formula  space group  system  theory  remark  result
skutterudite iridium triphosphide  -  Se-on-P substitution (SeP)  r²SCAN with HSE06 band edges  -  donor level (+/0) above E_v 0.09 eV; donor ionization energy (+/0) 0.63 eV; acceptor ionization energy (0/-) 0.19 eV; acceptor level (0/-) below E_c 0.53 eV
NaLiPd3O4  Imm2  -  HISS  doubtful  electron effective mass 1.06 m_0
Ca3RhZn3  C2/m  -  r2SCAN  -  reflectivity for light of wavelength 450 nm 57 %; reflectivity for light of wavelength 550 nm 59 %; reflectivity for light of wavelength 633 nm 62 %; reflectivity for light of wavelength 650 nm 62 %
P5Se35S60 glass (at.%)  -  -  r²SCAN+rVV10  a learned potential made the glass  mass density 2.826 g/cm³; Young modulus 10.7 GPa; mean coordination 2.04; avg. bond length 2.171 Å; E_form 0.0737 eV atom⁻¹
Cu2CdGeO4  P2/m  -  HSE06+D3  -  net magnetic moment μ 0.00 Bohr magnetons per atom
α-Ga4GeO8  -  Pr-on-Ga substitution (PrGa), site 4i at 0.46 0 0.28, in the growth that favours it most  r²SCAN with HSE06 band edges  -  defect formation energy with E_F halfway between the VBM and CBM 1.63 eV
rock-salt InAs  Fm-3m  -  rev-vdW-DF2  doubtful  near-Fermi-level density of states (DOS, window half-width ≈ 0.4 eV) 0.564 states/eV per atom
Ta2Mn3Co  R-3m  -  r²SCAN + SOC  -  Ta orbital moment for magnetization along the c axis -0.026 μB; Co orbital moment for magnetization along the c axis 0.115 μB; cobalt orbital moment m_orb for S ∥ a 0.057 μB
BaBi2S3O3  Cm  -  GW (G0W0 from HSE06)  -  theoretical VBM–CBM gap 1.74 eV
SrMgAl4  P6/mmm  -  PET-OMat-S (machine-learned potential)  -  formation enthalpy -0.14 eV atom⁻¹
Sr2TbPaO6  P21/c  -  r²SCAN shifted to the HSE06 gap  4f levels left out  energy at which direct absorption first reaches 1 per micrometre 5.72 eV; theoretical absorption edge offset above E_g 0.29 eV; energy at which direct absorption first reaches 10 per micrometre 6.40 eV; direct absorption coefficient at 589 nm 0.00 per μm; photovoltaic efficiency limit of a 0.5 μm film from direct optical transitions 0.0 %
Sb2S2Te  R-3m  -  PBEsol+D3  -  minimum optical phonon frequency ω_min at the Γ point (imaginary modes negative) 69.47 cm⁻¹
Tl2PuTeSe4  P2/m  -  HSE06  -  theoretical VBM–CBM gap 0.00 eV
Ta2WMo6  C2/m  (001) facet, 9.8 Å film  HSE06  doubtful: it includes the strain energy of another functional's geometry  surface formation energy 3.49 J/m2
ZnO–In2O3–WO3 glass (70.6 mol% ZnO, 17.6 mol% In2O3, 11.8 mol% WO3)  -  -  r²SCAN+rVV10  a learned potential made the glass  c_v (harmonic, 500 K) 0.469 J/(g K); c_v (harmonic, 600 K) 0.482 J/(g K)
Y3Se2S2  C2/m  -  r²SCAN+rVV10  -  interband contribution to ε_2 at 3 eV 1.5; interband contribution to ε_2 at 5 eV 6.0